Simulation summary

With DFT-HSE06, we obtain for monoclinic double perovskite Sr2InNbO6 a computed energy band gap of 5.3 eV.